{"formula": "PdInSn", "sg": "R3m", "xc": "r2SCAN", "cell volume V (hexagonal axes, 9 atoms) [Å³]": 195.3}
{"formula": "tetragonal Ti2Cu2Si2AsP", "sg": "No. 99", "xc": "LAK", "unit cell volume [Å³]": 115.6, "number of formula units Z": 1}
{"formula": "tetragonal La2RhIr3Sn4", "sg": "No. 115", "xc": "r2SCAN", "unit cell volume (Z = 1) [Å³]": 219.3, "volume per atom [Å³]": 21.93}
{"formula": "monoclinic BSeBr", "sg": "No. 6", "xc": "r²SCAN+rVV10", "volume of the unit cell [Å³]": 157.9, "number of formula units Z": 2}